According to optB88-vdW, CoSi (space group P21/c) has a unit cell volume (8 atoms) of 89.10 Å³ and a volume per atom of 11.14 Å³. According to HSE06, Be4ZrTi (space group Immm) has a cell volume of 148.5 Å³ and a number of atoms in the cell of 12. According to PBE, TiTaAl6 (space group P4/mmm) has a cell volume V (Z = 1) of 127.8 Å³ and a volume per atom of 15.97 Å³. According to r²SCAN+rVV10, Rb2LiCuCl6 (space group Fm-3m) has a unit-cell volume of 933.6 Å³, a number of atoms in the cell of 40 and a volume per atom of 23.34 Å³. At the PBEsol+U level, KRbU2O6 (space group Fm-3m) shows a unit-cell volume of 643.8 Å³ and a number of atoms in the cell of 40. At the PBEsol level, Mn2Ir4InAl (space group P4/mmm) shows a cell volume V of 114.1 Å³ and a number of formula units Z of 1. According to r²SCAN+rVV10, AlAsO4 (space group Cmmm) has a cell volume V (Z = 2) of 106.7 Å³ and a volume per atom of 8.892 Å³. At the PBEsol level, Co2GaGe (space group Fm-3m) shows a volume of the unit cell (16 atoms) of 186.6 Å³.